Computed values

[EAM (force field)] AlNiPt2 (P4/mmm): unit cell volume = 55.72 Å³, number of atoms in the cell = 4
[r²SCAN] GaLiO4Si (Imma): unit cell volume = 246.7 Å³, number of atoms in the cell = 28, volume per atom = 8.810 Å³
[PET-MAD-S 1.6 (machine-learned potential)] Ag2Al3CuW2 (P4mm): unit cell volume = 121.0 Å³, number of atoms in the cell = 8
[SevenNet-l3i5 (machine-learned potential)] AsBiCdO5 (P-1): unit cell volume = 247.3 Å³, number of atoms in the cell = 16, volume per atom = 15.46 Å³
[r²SCAN] GaNi2Ta3 (P4/mmm): unit cell volume = 88.50 Å³, number of formula units Z = 1
[HSE] O2Ru (P42/mnm): unit cell volume = 62.58 Å³, number of formula units Z = 2
[vdW-DF2] Pb2ZrSnO6 (Cm): unit cell volume = 315.6 Å³, number of atoms in the cell = 20
[r²SCAN] LiY (C2/m): unit cell volume = 2624 Å³, number of formula units Z = 48
[r2SCAN+U] Sr2MnCrO6 (Fm-3m): unit cell volume (Z = 4) = 442.0 Å³
[GGA-PBE] KNbO3 (P4mm): unit cell volume = 67.04 Å³, number of formula units Z = 1
[LDA] Sr3Cu2Mg2P4 (P-3m1): unit cell volume (11 atoms) = 226.7 Å³
[rSCAN] hexagonal close-packed Li: unit cell volume = 42.49 Å³, number of atoms in the cell = 2